DFT results

Q: What does r2SCAN meta-GGA give for CsSr2TcO6 (I-4)?
A: The net spin moment is 0.00 μB/atom.

Task: estimate the DFT (PBE) result for Tl3VSe4 (I-43m).
Answer: volumetric mass density 6.58 g/cc, decomposition energy ΔE_d (compound minus competing phases) -72 meV per atom and cohesive energy per atom 3.29 eV atom⁻¹

Task: estimate the DFT (PBE) result for Ge5Sn (I-4m2) (remark: doubtful).
Answer: density of electronic states g(E) within roughly 0.2 eV on either side of the Fermi level 0.057 states/eV per atom

Q: What does r2SCAN meta-GGA give for CsKLiGaF6 (P42/mmc)?
A: The volumetric mass density is 4.28 g/cc and the cohesive energy per atom is 4.18 eV atom⁻¹.